DFT results

Zr3MgCeN6 (space group No. 36) was studied in r2SCAN meta-GGA, where its atomic volume equals 13 Å³ per atom.
Within r2SCAN meta-GGA, CaCo2H6 (space group P6/mmm) is found to have an atomic volume of 8 Å³ per atom.
the (1 1 0) Zn2YGe2 surface (space group No. 63) (7.8 Å thick) was studied in r2SCAN meta-GGA, where its near-Fermi-level density of states (DOS, window half-width ≈ 0.2 eV) equals 0.397 states/eV per atom.
Pd12V3Ti (space group No. 123) was studied in r2SCAN meta-GGA, where its average Ti Bader charge equals 1.59 e, its average V Bader charge equals 1.26 e and its average Pd Bader charge equals -0.45 e.